CrF2 (No. 14)
functional: HSEsol
remark: in its own antiferromagnetic order
magnetic moment per formula unit: 0.00 μB

UIrSi3 (No. 107)
functional: r2SCAN
remark: other calculations of this phase find no net moment
total magnetic moment per formula unit: 2.68 μB

ilmenite TiFeO3 (No. 148)
functional: LDA
total magnetic moment: 4.0 μB/formula unit

Sr3SnOSe4 (No. 63)
functional: r2SCAN
magnetic moment per formula unit: 0.00 μB

Co4GaGe3 (R3)
functional: r2SCAN
total magnetic moment: 3.00 μB per formula unit

SrP3 (C2/m)
functional: HSE06
total magnetic moment: 0.00 μB/formula unit

SiS2 (No. 137)
functional: r2SCAN+rVV10
total magnetic moment: 0.00 μB per formula unit

BaAu7As (No. 129)
functional: r2SCAN
net moment: 0.00 μB/formula unit

PbY16Ni15O56 (R-3m)
functional: r2SCAN+U
magnetic moment: 0.00 μB/formula unit

Fe7Co (Im-3m)
functional: PBE
net moment per formula unit: 18.36 μB

MoIn16Al15Sb31Te (No. 8)
functional: r2SCAN+rVV10
magnetic moment: 0.00 μB per formula unit

MnCuGa2 (No. 123)
functional: PBE
magnetic moment: 2.38 μB/formula unit

NiCoMnF6 (P42nm)
functional: r2SCAN+U
net moment: 0.00 μB per formula unit

Na7Li (Fm-3m)
functional: r2SCAN
magnetic moment: 0.00 μB/formula unit

Zn5Si2O8(O2) (No. 138)
functional: r2SCAN
magnetic moment: 0.00 μB/formula unit

GdMgIn (No. 189)
functional: r2SCAN
magnetic moment: 0.00 μB per formula unit

HfTi2 (No. 191)
functional: PBEsol
total magnetic moment per formula unit: 0.00 μB

Pb2MnReO6 (No. 225)
functional: r2SCAN-L
remark: another spin order may be lower
magnetic moment: 4.63 μB/formula unit

Y3Ga2Ge2 (Immm)
functional: r2SCAN
net magnetic moment: 0.00 μB per formula unit

NiFe2TiO6 (No. 146)
functional: r2SCAN
magnetic moment: 8.0 μB/formula unit

LiV4O8 (No. 9)
functional: r2SCAN+U
magnetic moment: 5.00 μB per formula unit

cubic Laves phase YbPt2
functional: r2SCAN+D4
magnetic moment per formula unit: 0.00 μB

CoSnNi6 (No. 123)
functional: PBEsol
remark: another spin order may be lower
total spin moment: 3.83 μB/formula unit

Zr9Au4C6 (I4/mmm)
functional: r2SCAN
remark: the magnetic order is undecided
net moment per formula unit: 0.00 μB